| Crystal | Space group | Functional | Formation enthalpy [eV per atom] | lab value |
|---|---|---|---|---|
| manganese(III) sulfate | P2_1/c | r2SCAN+U | -1.67 | Mn2(SO4)3 (phase not stated): formation enthalpy = -666.9 kcal/mol (298 K) |